tetragonal ordered MgTe₀.₅Se₀.₅ (space group I-42d, No. 122), F_Se defect, under the most favorable growth conditions for the defect by r²SCAN+rVV10 with HSE06 band edges => formation energy at the VBM for charge state +1 -0.46 eV, formation energy at the VBM for charge state 0 1.84 eV, formation energy at the VBM for charge state -1 4.47 eV
tetragonal In₃AgP₂Te₂ (space group P-4m2, No. 115), V_In defect, Wyckoff position 2f (0.5, 0.5, 0.28), growth conditions most favorable for the defect by r²SCAN+rVV10 with HSE06 band edges (remark: further charges may be stable) => formation energy at the VBM for charge state -2 2.94 eV, formation energy at the VBM for charge state -3 4.02 eV